First-principles data

Task: estimate the r2SCAN+rVV10 result for monoclinic LiVF<sub>3</sub> (space group P2<sub>1</sub>/c).
Answer: unit cell volume (20 atoms) 204.8 Å³

Q: What does r2SCAN+U give for RbFe(SeO3)2 (space group P63mc)?
A: The conventional cell volume is 348.4 Å³ and the number of atoms in the cell is 20.

Task: estimate the HSEsol result for rhombohedral Y<sub>5</sub>B (space group R-3m).
Answer: unit cell volume (hexagonal axes) 510.7 Å³ and number of formula units Z 3

Task: estimate the r2SCAN result for monoclinic NaYMgWO<sub>6</sub> (space group P2<sub>1</sub>).
Answer: cell volume V (20 atoms) 228.2 Å³

Task: estimate the PBE result for sudburyite (PdSb).
Answer: unit-cell volume (4 atoms) 84.46 Å³

Task: estimate the r2SCAN result for monoclinic ScGaAl<sub>2</sub>N<sub>4</sub> (space group Pm).
Answer: conventional cell volume (8 atoms) 92.73 Å³

Task: estimate the r2SCAN result for orthorhombic Co<sub>4</sub>CuAgAl<sub>2</sub> (space group Cmmm).
Answer: volume of the unit cell 201.9 Å³ and number of atoms in the cell 16

Q: What does r2SCAN+U+rVV10 give for orthorhombic NiO<sub>2</sub> (space group Pnnm)?
A: The unit cell volume is 52.50 Å³, the number of formula units Z is 2 and the volume per atom is 8.750 Å³.

Task: estimate the PBEsol result for tetragonal BaTiO<sub>3</sub> (space group P4mm).
Answer: unit-cell volume 63.27 Å³ and number of formula units Z 1

Q: What does r2SCAN+D3(BJ) give for monoclinic CaIn<sub>2</sub>O<sub>4</sub> (space group P2<sub>1</sub>/m)?
A: The unit-cell volume is 195.2 Å³ and the number of atoms in the cell is 14.

Task: estimate the r2SCAN+U+rVV10 result for rhombohedral Mn<sub>3</sub>Cr<sub>2</sub>I<sub>12</sub> (space group R-3).
Answer: volume of the conventional unit cell (hexagonal axes, 51 atoms) 1673 Å³

Task: estimate the r2SCAN result for orthorhombic Ca<sub>5</sub>TaN<sub>5</sub> (space group Pbcm).
Answer: cell volume V 714.6 Å³, number of atoms in the cell 44 and volume per atom 16.24 Å³

Q: What does WC give for monoclinic AlVO<sub>4</sub> (space group P2/c)?
A: The unit cell volume (Z = 2) is 109.9 Å³.

Q: What does r2SCAN+rVV10 give for InI2 (space group Pnna)?
A: The unit cell volume is 1013 Å³ and the number of atoms in the cell is 24.

Task: estimate the r2SCAN+SOC result for tetragonal Zr<sub>4</sub>IrCu (space group P4/mmm).
Answer: conventional cell volume 116.9 Å³, number of atoms in the cell 6 and volume per atom 19.48 Å³

Task: estimate the r2SCAN result for trigonal PtCo<sub>2</sub>Si<sub>6</sub> (space group P-3m1).
Answer: volume of the unit cell (Z = 1) 122.0 Å³

Q: What does r2SCAN give for orthorhombic TiGeSi (space group Fdd2)?
A: The conventional cell volume (Z = 8) is 357.4 Å³ and the volume per atom is 14.89 Å³.

Task: estimate the r2SCAN result for monoclinic Tl<sub>2</sub>Fe<sub>4</sub>O<sub>7</sub> (space group Cm).
Answer: volume of the unit cell (26 atoms) 393.1 Å³

Task: estimate the PET-MAD-S 1.6 (machine-learned potential) result for trigonal CdSe (space group P3<sub>1</sub>21).
Answer: cell volume 152.9 Å³ and number of atoms in the cell 6

Q: What does PBE give for monoclinic Cu<sub>2</sub>H<sub>2</sub>OS (space group Pm) (remark: doubtful)?
A: The unit cell volume (6 atoms) is 71.22 Å³.

Task: estimate the r2SCAN result for triclinic Na<sub>2</sub>Li<sub>5</sub>Cu<sub>2</sub>Cl<sub>11</sub> (space group P-1).
Answer: volume of the conventional unit cell (Z = 1) 414.2 Å³

Task: estimate the PBEsol result for Ir3Pt5 (space group P4/mmm).
Answer: volume of the unit cell (8 atoms) 117.4 Å³

Task: estimate the r2SCAN+rVV10 result for monoclinic RhTe<sub>3</sub> (space group P2<sub>1</sub>/c).
Answer: conventional cell volume 1225 Å³ and number of atoms in the cell 48

Q: What does rVV10 give for monoclinic W<sub>2</sub>Te<sub>3</sub>S (space group Cm)?
A: The unit cell volume (24 atoms) is 594.8 Å³ and the volume per atom is 24.78 Å³.